{"formula": "CuGa₃P₂S₂", "sg": "#115", "xc": "r2SCAN+D3(BJ)", "cell volume (8 atoms) [Å³]": 155.2}
{"formula": "rock-salt LaP", "xc": "PET-OMAD-S (machine-learned potential)", "cell volume [Å³]": 215.4, "number of atoms in the cell": 8, "volume per atom [Å³]": 26.93}
{"formula": "NiSi₂", "sg": "#225", "xc": "r2SCAN+rVV10", "cell volume (Z = 4) [Å³]": 155.2, "volume per atom [Å³]": 12.93}
{"formula": "NiPd₃Sb₂", "sg": "#36", "xc": "r2SCAN", "cell volume [Å³]": 403.9, "number of formula units Z": 4}
{"formula": "LaCuAlSi₂", "sg": "#107", "xc": "PET-OMat-S (machine-learned potential)", "cell volume (Z = 2) [Å³]": 185.5}
{"formula": "NaInSe₂", "sg": "#166", "xc": "vdW-DF2", "cell volume (hexagonal axes) [Å³]": 324.4, "number of atoms in the cell": 12}
{"formula": "C15 SmRh₂", "xc": "LAK", "cell volume (24 atoms) [Å³]": 455.5}
{"formula": "Cs₂MgSn", "sg": "#63", "xc": "BEEF-vdW", "cell volume (16 atoms) [Å³]": 812.0}
{"formula": "LaBi₂", "sg": "#64", "xc": "MACE-MPA-0 (machine-learned potential)", "cell volume (Z = 8) [Å³]": 806.4}
{"formula": "Cd₄Se₃Te", "sg": "#25", "xc": "r2SCAN", "cell volume [Å³]": 243.6, "number of formula units Z": 1, "volume per atom [Å³]": 30.45}
{"formula": "BaCaCd₂O₄", "sg": "#123", "xc": "PBEsol", "cell volume [Å³]": 127.1, "number of formula units Z": 1, "volume per atom [Å³]": 15.89}
{"formula": "RuPtCuAl3", "sg": "Cmmm", "xc": "r2SCAN", "cell volume [Å³]": 649.4, "number of atoms in the cell": 48}
{"formula": "VCr₂O₆", "sg": "#113", "xc": "PET-OMat-S (machine-learned potential)", "cell volume (Z = 2) [Å³]": 183.7}
{"formula": "TiTaCu", "sg": "P4/nmm", "xc": "r2SCAN", "cell volume [Å³]": 92.82, "number of atoms in the cell": 6, "volume per atom [Å³]": 15.47}
{"formula": "SrSn₃", "sg": "#166", "xc": "r2SCAN", "cell volume (hexagonal axes) [Å³]": 1425, "number of formula units Z": 12}
{"formula": "LaAuO₃", "sg": "#57", "xc": "r2SCAN", "cell volume (Z = 4) [Å³]": 302.0}
{"formula": "Ta₂Ti₃N₅", "sg": "#187", "xc": "r2SCAN", "cell volume [Å³]": 102.1, "number of atoms in the cell": 10}
{"formula": "NbSe", "sg": "Pm-3m", "xc": "PBEsol", "cell volume (Z = 3) [Å³]": 124.2}
{"formula": "Ag7Au2", "sg": "P-31m", "xc": "r2SCAN", "cell volume [Å³]": 155.9, "number of atoms in the cell": 9, "volume per atom [Å³]": 17.32}
{"formula": "GaAl₂CrS₆", "sg": "#15", "xc": "r2SCAN", "cell volume [Å³]": 762.8, "number of formula units Z": 4}
{"formula": "CrZn3P4", "sg": "P21/c", "xc": "r2SCAN+rVV10", "cell volume (32 atoms) [Å³]": 545.6}
{"formula": "SrCaAg", "sg": "#12", "xc": "r2SCAN+D3(BJ)", "cell volume (12 atoms) [Å³]": 413.3}
{"formula": "hexagonal PuH₃", "sg": "#194", "xc": "r2SCAN", "cell volume (Z = 2) [Å³]": 81.84}
{"formula": "BiCd₂AlO₆", "sg": "#14", "xc": "r2SCAN+rVV10", "cell volume (20 atoms) [Å³]": 228.4, "volume per atom [Å³]": 11.42}